First-principles data

Q: What does RPBE give for hexagonal graphite (C) (remark: it relaxed far from the starting structure)?
A: The lattice constant a is 2.477 Å and the lattice constant c is 9.804 Å.
Measurements on C (P63/mmc) find a = 2.46, c = 6.708 Å (2H graphite).

Task: estimate the hybrid DFT (HSE06) result for MgBeHg4S6 [Cm].
Answer: mean electron effective mass 0.17 electron masses

Task: estimate the rVV10 result for C₄H₉N [P2₁/c] (under +6.75% shear between [100] and [010]).
Answer: energy relative to the unstrained cell 0.681 meV/atom and shear stress 0.452 GPa

Task: estimate the r2SCAN+U+rVV10 shifted to the HSE06 gap result for VIBr₃ [Pmn2₁].
Answer: calculated onset above band gap 0.16 eV, onset of direct absorption at 10 per μm 1.90 eV, direct absorption at 589 nm 0.44 per μm and efficiency of an ideal solar cell 0.5 μm thick by direct absorption 21.3 %

Q: What does DFT (r2SCAN) give for intermetallic Mg₇Ag [Fm-3m]?
A: The absorption of a small sphere in water (400 to 700 nm) is 5.5 μm²/μm³ and the absorption of a small sphere in water (700 to 1350 nm) is 1.1 μm²/μm³.

Task: estimate the DFT (PBEsol) result for potassium tantalum fluoride (KTaF₆) [Fm-3m] (lattice parameters set to TlTaF₆ values) (remark: doubtful: two programs disagree under PBEsol).
Answer: lowest optical phonon at the zone centre (negative if imaginary) 33.72 cm⁻¹

Task: estimate the DFT (r2SCAN) result for Ni12SnB5 [Immm].
Answer: resistivity times mean free path along worst axis 18.6 ×10⁻¹⁶ Ω m²

Q: What does PBEsol+SOC give for intermetallic La₂Au₄AgSn₃ [P-4m2]?
A: The density of states within about 0.2 eV of the Fermi level is 0.513 states/eV per atom.

Q: What does PET-MAD-S 1.6+D3(BJ) (machine-learned potential) give for α-As2Te3 [C2/m] (-2% biaxial strain in the (001) plane)?
A: The lowest optical phonon at the zone centre (negative if imaginary) is 38.27 cm⁻¹.

Q: What does DFT (r2SCAN) give for YIn3S6 [P21/m] (at 600 K)?
A: The lattice thermal conductivity is 0.94 W/(m K), the isotopically pure lattice thermal conductivity is 0.95 W/(m K), the lattice thermal conductivity in 100 nm grains is 0.85 W/(m K), the lattice thermal diffusivity is 0.51 mm²/s, the isochoric heat capacity is 1.87 MJ/(m³ K) and the heat capacity weighted anharmonic linewidth percent of frequency is 7.9.

Task: estimate the DFT (r2SCAN) result for CaSb₂O₄ [P4₂/mbc].
Answer: shear modulus 14.6 GPa, Young's modulus 39.0 GPa, Poisson ratio 0.34, density 4.40 g/cm³, hydrostatic bulk modulus 39.8 GPa and universal anisotropy index 18

Q: What does r2SCAN+rVV10 with HSE06 band edges give for a native S interstitial in ordered Hg₀.₅Cd₀.₅S [Pmn2₁] (remark: further charges may be stable)?
A: The transition level above valence band (+3/+1) is 0.22 eV, the transition level below conduction band (+3/+1) is 1.02 eV, the transition level above valence band (+1/0) is 0.55 eV and the transition level below conduction band (+1/0) is 0.69 eV.

Task: estimate the DFT (r2SCAN) result for Y5RhAg4 [P4/mmm].
Answer: unscreened plasma energy of free electrons 4.58 eV, least unscreened plasma energy over polarisations 3.95 eV, lowest plasmon 11.59 eV, plasmonic quality −ε1/ε2 at 633 nm 0.52, sunlight absorbed by an opaque piece 38 % and daylight through a 10 nm film 52 %

Q: What does DFT (r2SCAN) give for platinum germanide (Pt₃Ge₂) [Pnma]?
A: The unscreened plasma energy of free electrons is 3.74 eV, the least unscreened plasma energy over polarisations is 3.07 eV, the sunlight absorbed by an opaque piece is 41 %, the daylight through a 10 nm film is 25 % and the mean interband ε2 from 800 to 2500 nm is 40.

Task: estimate the r2SCAN with HSE06 band edges result for an O-site vacancy in langasite-type NbAl₃Ca₃Si₂O₁₄ (2d position, fractional coordinates 1/3, 2/3, 0.78, growth conditions that best promote this defect) (remark: further charges may be stable).
Answer: formation energy with Fermi level at valence band top (charge +2) -5.88 eV, formation energy with Fermi level at valence band top (charge +1) -1.47 eV and formation energy with Fermi level at valence band top (charge 0) 1.94 eV

Q: What does DFT (r2SCAN) give for intermetallic ScHfRhGa [P4mm]?
A: The states at the Fermi level is 0.49 per eV per atom.

Q: What does optB86b-vdW give for BiGeTe3 [R-3]?
A: The net magnetic moment is 0.00 μB per atom.

Task: estimate the DFT (r2SCAN) result for intermetallic Co₄NiRh₂Pt₂ [C2/m].
Answer: site moments (Ni) 0.89 μB, site moments (Rh) 0.90 μB and site moments (Pt) 0.39 μB

Q: What does DFT (r2SCAN) give for lanthanum platinum tin silicide (LaPtSnSi) [P2₁/m]?
A: The electrons per atom (filled shells, La 5d) is 2.2, the band centre from the Fermi level (filled shells, La 5d) is -2.64 eV, the electrons per atom (filled shells, La 4f) is 0.2, the band centre from the Fermi level (filled shells, La 4f) is -1.82 eV, the electrons per atom (filled shells, Pt 5d) is 8.9 and the band centre from the Fermi level (filled shells, Pt 5d) is -4.35 eV.

Q: What does DFT (r2SCAN) give for barium yttrium antimonide (BaYSb) [I4/mmm]?
A: The density is 5.292 g/cm³, the mean distance to the nearest neighbour is 3.381 Å, the lattice constant a is 4.921 Å, the lattice constant c is 18.03 Å and the mean distance from the Sb site to its 9 nearest neighbours is 3.474 Å.

Q: What does PET-OMat-S (machine-learned potential) give for Pd2AgGa2 [P-3m1]?
A: The lowest optical phonon at the zone centre (negative if imaginary) is 83.59 cm⁻¹.

Q: What does DFT (r2SCAN) give for ordered In₀.₅Ga₀.₅S [I4/mcm]?
A: The mean on site force constant (In) is 57 N/m, the mean on site force constant (Ga) is 190 N/m and the mean on site force constant (S) is 128 N/m.

Q: What does TASK give for Zn₂YLaAs₂O₂ [P4mm] (superlattice with 1/1 periodicity)?
A: The onset of strong absorption (10 per μm) is 3.267 eV, the reflectance at 589 nm is 25.03 %, the refractive index at 589 nm is 3.002, the extinction coefficient at 589 nm is 0.024, the refractive index at 193 nm is 1.446 and the extinction coefficient at 193 nm is 2.139.

Task: estimate the HSE06, as a correction to r2SCAN+rVV10 result for the (110) face of gallium titanium tantalum oxide (GaTiTaO₆) [P4₂nm].
Answer: surface ionisation energy by HSE06 8.52 eV and surface electron affinity by HSE06 5.00 eV